Calculated properties

We ran r²SCAN on Ni$_{10}$Si$_{3}$O$_{16}$ (space group R$\bar{3}$m) and found that its net magnetic moment is 0.0 μB per atom.
When B$_{2}$PAs (space group Pmc2$_{1}$) ((001)-plane biaxial strain: +2.4%) is calculated with GGA-PBEsol, the lowest optical phonon at the zone centre (negative if imaginary) is 137.0 cm⁻¹.